DFT results

[r2SCAN] Ba₂RhGe [P4/nmm, tetragonal]: conventional cell volume = 304.3 Å³, number of atoms in the cell = 8, volume per atom = 38.04 Å³
[PET-OMat-S (machine-learned potential)] TiVSi₂ [Pmm2, orthorhombic]: volume of the conventional unit cell (Z = 1) = 56.28 Å³, volume per atom = 14.07 Å³
[r²SCAN+U] RbBe2UCl8 [R-3]: cell volume V (hexagonal axes, 36 atoms) = 945.7 Å³
[B3LYP] cubic thorium oxide: cell volume = 179.5 Å³, number of formula units Z = 4
[PBE+D3(BJ)] WMoSe₄ [P6̄m2, hexagonal]: cell volume V = 118.8 Å³, number of formula units Z = 1
[r²SCAN+U] LiV₂O₄ [P2₁, monoclinic]: unit-cell volume (Z = 2) = 146.2 Å³, volume per atom = 10.44 Å³
[r2SCAN] BaPtTeO6 [P312]: unit cell volume = 139.5 Å³, number of atoms in the cell = 9, volume per atom = 15.50 Å³
[PBE] MgCdZn₂O₄ [I4/mmm, tetragonal]: unit-cell volume = 176.7 Å³, number of formula units Z = 2, volume per atom = 11.04 Å³
[r2SCAN] KTlUO₄ [I4mm, tetragonal]: unit cell volume (14 atoms) = 255.9 Å³
[HSE06] thortveitite-type magnesium diarsenate: unit-cell volume (Z = 2) = 260.3 Å³
[r2SCAN] MgZnGa₆ [P4/mmm, tetragonal]: cell volume V = 148.7 Å³, number of formula units Z = 1
[CHGNet 0.3.0+D3(BJ) (machine-learned potential)] SiSSe [P3m1, trigonal]: conventional cell volume (3 atoms) = 57.70 Å³
[r2SCAN] Li₄Ca₃Ge₂N₆ [C2/m, monoclinic]: volume of the conventional unit cell (Z = 2) = 351.6 Å³, volume per atom = 11.72 Å³
[r2SCAN] CsBeAs [C2/m, monoclinic]: unit cell volume (12 atoms) = 351.2 Å³, volume per atom = 29.27 Å³
[PBE] SrAl₂Si₂ [P3̄m1, trigonal]: conventional cell volume = 113.6 Å³, number of atoms in the cell = 5
[r2SCAN] LaBiO₄ [C2/c, monoclinic]: cell volume = 356.6 Å³, number of formula units Z = 4
[r2SCAN] Sr₃AlWN₅ [C2/c, monoclinic]: cell volume V (Z = 8) = 1318 Å³
[PET-OMAD-S (machine-learned potential)] Ga₂AlP₃ [P3m1, trigonal]: volume of the unit cell = 121.4 Å³, number of formula units Z = 1, volume per atom = 20.23 Å³
[PBE] Li₂SbOF₅ [P3₁, trigonal]: unit cell volume (Z = 3) = 311.3 Å³
[r²SCAN+rVV10] OsIn₃ [P4₂/mnm, tetragonal]: unit cell volume = 359.4 Å³, number of atoms in the cell = 16
[PBE+U] RbCd3CoF9 [Cc]: unit cell volume (Z = 4) = 1063 Å³, volume per atom = 18.99 Å³
[r2SCAN] CuGaSiSe₄ [I4̄, tetragonal]: volume of the unit cell = 325.7 Å³, number of formula units Z = 2, volume per atom = 23.27 Å³
[r2SCAN] Hf3TiTa4Si4 [Amm2]: conventional cell volume = 418.7 Å³, number of formula units Z = 2
[PBEsol] InAlP₂ [F4̄3m, cubic]: volume of the unit cell = 1457 Å³, number of formula units Z = 16, volume per atom = 22.76 Å³
[r2SCAN] Zr₂Se₃S [R3̄m, rhombohedral]: volume of the conventional unit cell (hexagonal axes) = 934.6 Å³, number of formula units Z = 6
[SevenNet-0 (machine-learned potential)] PtBiSb [P2₁3, cubic]: unit cell volume = 301.0 Å³, number of formula units Z = 4, volume per atom = 25.08 Å³
[PET-OMat-S (machine-learned potential)] NiCuAl [P3m1, trigonal]: cell volume (Z = 1) = 37.32 Å³
[r2SCAN] Sr₂₄V₁₅O₆₀(AsO₄) [R3m, rhombohedral]: unit cell volume (hexagonal axes, 312 atoms) = 4384 Å³
[r2SCAN] K3Na2TcO6 [C2/m]: unit cell volume = 340.3 Å³, number of formula units Z = 2
[PBEsol] Ba₂NiGe [R3m, rhombohedral]: cell volume (hexagonal axes, Z = 3) = 412.2 Å³
[rev-vdW-DF2] CdGeBr₄ [C2/m, monoclinic]: volume of the conventional unit cell = 353.0 Å³, number of atoms in the cell = 12
[r²SCAN+U] NaNi2O4 [P21/m]: cell volume V (14 atoms) = 153.4 Å³